| Crystal | Space group | Case | Functional | Result |
|---|---|---|---|---|
| CsCaTbBr₆ | P-31c, #163 | - | r2SCAN+rVV10 | nearest neighbours (Tb–Br) 2.81 Å; nearest neighbours (Ca–Br) 2.88 Å; nearest neighbours (Cs–Br) 3.56 Å |
| LaAu₂ | P6/mmm, #191 | - | DFT (r2SCAN) | interband ε2 (3 eV) 4.0; interband ε2 (5 eV) 6.7 |
| C₄H₁₆I₄N₂O₂Sn | P2₁/c, #14 | - | r2SCAN+rVV10 | energy above hull 85 meV/atom; cohesive energy 3.64 eV/atom; density 3.21 g/cm³; formation energy with spin-orbit coupling -0.437 eV/atom |
| Ac₂SnS₅ | Pbam, #55 | - | DFT (r2SCAN) | field gradient Vzz (Ac) 12.7 ×10²¹ V/m²; field gradient's asymmetry (Ac) 0.00; field gradient Vzz (Sn) 4.99 ×10²¹ V/m²; field gradient's asymmetry (Sn) 0.80 |
| LaTa₃O₉ | C2/m, #12 | - | DFT (r2SCAN) | percent change of axes for 1 percent of volume (a) 0.35; percent change of axes for 1 percent of volume (b) 0.35; percent change of axes for 1 percent of volume (c) 0.31 |
| HfTi₄In | Cmmm, #65 | - | DFT (r2SCAN) | states at the Fermi level 0.91 per eV per atom |
| BaRhV2O8 | P-3 | - | r2SCAN shifted to the HSE06 gap | theoretical onset above band gap 0.00 eV; onset of direct absorption at 10 per μm 1.57 eV; direct absorption at 589 nm 0.25 per μm; efficiency of an ideal solar cell 0.5 μm thick by direct absorption 22.0 % |
| SnB₅O₇F₃ | Cmc2₁, #36 | - | DFT (r2SCAN) | volume 10.9 Å³/atom |
| (10-12)-oriented EuZnSi surface | P6₃/mmc, #194 | terminated by ZnSi over 2 Eu | DFT (r2SCAN) | outer atoms move out from slab middle (Si) -0.24 Å; outer atoms move out from slab middle (Zn) -0.18 Å |
| NiV2O6 | C2/c | (001) surface, 10.6 Å film | r2SCAN+rVV10 | surface electron affinity 6.17 eV |
| Tl₂O | R-3m, #166 | two-dimensional (2D) nanosheet, 4 layers | rev-vdW-DF2 | cleavage energy 0.30 J/m2 |
| MgRh on 4H-SiC(000-1) | - | - | DFT (r2SCAN) | interface energy 1.02 J/m² |
| LaYAuZn | P4mm, #99 | - | hybrid DFT (HSE06) | theoretical band gap 0.00 eV |
| MoI3 | P63/mcm | - | r2SCAN+U+rVV10 | distance to the next valence band of its spin 0.00 eV |
| Sr₂PdPtGa₄ | Amm2, #38 | - | DFT (r2SCAN) | permittivity at 633 nm (ε1) -8.3; permittivity at 633 nm (ε2) 12 |
| ScMgAuGa | F-43m | - | DFT (r2SCAN) | plasma frequency 5.88 eV; rms Fermi velocity 9.27 ×10⁵ m/s; resistivity times mean free path 13.3 ×10⁻¹⁶ Ω m² |